Calculated properties

formula, symmetry, case, method, remark, result
SnCoCl₆, R3̄, -, r2SCAN meta-GGA, -, elastic constant C44 28.08 GPa; highest zone-centre vibration of the computed cell 302.7 cm⁻¹; largest spin moment on one atom 2.632 μB; Poisson's ratio (Hill average) 0.220; longitudinal speed of sound in a polycrystal 4.219 km/s; transverse speed of sound in a polycrystal 2.527 km/s
TlPaO3, Pm-3m, -, HSEsol, -, net moment 0.00 μB per atom
AgZr₂C, R3̄m, -, r2SCAN meta-GGA, -, mean Bader basin volume (Zr) 14.5 Å³; mean Bader basin volume (Ag) 26.0 Å³; mean Bader basin volume (C) 14.6 Å³
Mg2SiS4, P-3m1, -, DFT (PBEsol), -, median energy of the optical transitions 6.723 eV
Na5NpO6, C2/m, holes, HSE06 + spin-orbit coupling, "The holes are so heavy that they may hop rather than move in bands, which the calculation assumes", Seebeck coefficient at 900 K (doping 1e+18 per cm³) 872 μV/K; Seebeck coefficient at 900 K (doping 1e+19 per cm³) 673 μV/K; Seebeck coefficient at 900 K (doping 1e+20 per cm³) 475 μV/K; Seebeck coefficient at 900 K (doping 1e+21 per cm³) 275 μV/K
Ti5Ge3, P63/mcm, "Si substituting for Ge, 1 in 12", HSE06 hybrid DFT, -, density of states within about 0.4 eV of the Fermi level 0.431 states/eV per atom
Sr₂PO₄I, P2₁/c, -, "r²SCAN+U ΔSCF, scaled to measurement", -, estimated energy of Ce³⁺'s lowest 4f-5d absorption 3.80 eV
Zn₅CdS₄Se₂, P3m1, -, HSE06 hybrid DFT, -, mean electron mass 0.17 electron masses
MoN, P6₃/mmc, -, r2SCAN meta-GGA, -, mean phonon frequency (Mo) 221 cm-1; mean phonon frequency (N) 512 cm-1
amorphous Ta68Si13Ti13Ga6 oxide, -, -, r²SCAN+rVV10, a learned potential made the glass, density 6.299 g/cm³; Young's modulus 84.804 GPa; mean coordination of the cations 5.282; mean bond length 1.912 Å; formation energy -2.990 eV/atom
PbSe₃, P2₁/m, -, "a photodiode's simulation (drift-diffusion, with HSE06's gap and AMSET on r²SCAN's bands)", -, photodiode bandwidth 5.01 GHz; bandwidth-efficiency product 5.01 GHz; saturation current density 645.7 A/cm²; quantum efficiency at 780 nm 100 %
GaY₃S₆(111), Cmc2₁, "terminated by Y over S, from the bulk band edges", r2SCAN meta-GGA, -, surface electron affinity 3.43 eV